DFT results

Formula  Space group  System  Theory  Mean nearest-neighbor Mo–S bond distance [angstrom]  Mean nearest-neighbor Sn–S bond distance [angstrom]
Sn0.128Mo0.872S2  R3m, No. 160  disordered solid solution  r2SCAN+rVV10  2.41  2.56